Calculations on Ba2GePt6Si (C2/m, #12) with r2SCAN meta-GGA yield an interband contribution to ε2 at 3 eV of 13 and an interband contribution to ε2 at 5 eV of 5.0. Calculations on hafnium zirconium carbide (Hf2ZrC2) (R-3m, #166) with PBEsol with spin–orbit coupling yield an energy of the highest-frequency phonon mode of 79 meV. With PET-OMat-S (machine-learned potential), we obtain for Mg4NiRh (Cmmm) (-3% biaxial strain in the (010) plane) a lowest zone-centre optic mode frequency (negative when imaginary) of 125.8 1/cm. Calculations on Fe2IrZn intermetallic (P4/mmm, #123) with r2SCAN with spin–orbit coupling yield a magnetic anisotropy constant K of 4.77 MJ/m³, a magneto-crystalline anisotropy energy E_MCA of 0.77 meV per magnetic atom, an anisotropy field of 8.4 T, a κ (magnetic hardness) of 1.71, an upper limit of the energy product of 410 kJ/m³ and a magnetization due to electron spin of 1.44 T.